Within r2SCAN meta-GGA, FeRh$_{2}$Pt (space group P4/mmm) is found to have a log moment slope with log volume of 0.47 and a hydrostatic bulk modulus of 248 GPa.
Within r2SCAN meta-GGA, Nb6FeIr (space group Pm-3) is found to have a log moment slope with log volume of 1.41 and a hydrostatic bulk modulus of 203 GPa.
Within r2SCAN meta-GGA, Fe$_{2}$Co$_{3}$ (space group C2/m) is found to have a log moment slope with log volume of 0.44 and a hydrostatic bulk modulus of 197 GPa.
Within r2SCAN meta-GGA, Sc8PdAg2 (space group C2/m) is found to have a log moment slope with log volume of 0.30 and a hydrostatic bulk modulus of 73.8 GPa.
Tl-2212 (Tl$_{2}$Ba$_{2}$CaCu$_{2}$O$_{8}$) was studied in r2SCAN meta-GGA, where its log moment slope with log volume equals 0.46 and its hydrostatic bulk modulus equals 86.8 GPa. Measurements on it find a bulk modulus of 120 GPa (adiabatic).
YMn4S8 (space group #166) was studied in r2SCAN meta-GGA, where its log moment slope with log volume equals 0.41 and its hydrostatic bulk modulus equals 49.6 GPa.
LaAg$_{2}$CuF$_{8}$ (space group P-1) was studied in r2SCAN meta-GGA, where its log moment slope with log volume equals -0.10 and its hydrostatic bulk modulus equals 68.1 GPa.
TiNbGe (space group P4/nmm) was studied in r2SCAN meta-GGA, where its log moment slope with log volume equals 2.91 and its hydrostatic bulk modulus equals 162 GPa.
Within r2SCAN meta-GGA, CrMnIr2 (space group P4/mmm) is found to have a log moment slope with log volume of 1.24 and a hydrostatic bulk modulus of 226 GPa.
Within r2SCAN meta-GGA, CrMn$_{2}$GaN (space group P4/mmm) is found to have a log moment slope with log volume of 0.94 and a hydrostatic bulk modulus of 122 GPa.
EuRh$_{2}$As$_{2}$ (space group I4/mmm) was studied in r2SCAN meta-GGA, where its log moment slope with log volume equals 0.01 and its hydrostatic bulk modulus equals 79.8 GPa.
Within r2SCAN meta-GGA, BaNi$_{6}$As$_{2}$ (space group P4/mmm) is found to have a log moment slope with log volume of 0.36 and a hydrostatic bulk modulus of 90.5 GPa.